With rVV10, we obtain for LaYSe3 (space group Fdd2) (remark: doubtful: it includes the strain energy of another functional's geometry) an energy of mixing from La2Se3 and Y2Se3 in the Fddd structure of 17.89 meV/atom.